Computed values

formula & space group & method & result \\
\hline
CsRb2Au3SbAs & Cm & GGA-PBEsol & cell volume V (Z = 2) 504.8 Å³ \\
Y2Cu2O5 & #12 & PET-OMat-S (machine-learned potential) & volume of the unit cell (Z = 2) 223.7 Å³; volume per atom 12.43 Å³ \\
Heusler FeCo2Ge & Fm-3m & SevenNet-0 (machine-learned potential) & volume of the conventional unit cell (16 atoms) 188.5 Å³ \\
MgHgSe2 & #115 & HSE & unit cell volume 111.4 Å³; number of formula units Z 1 \\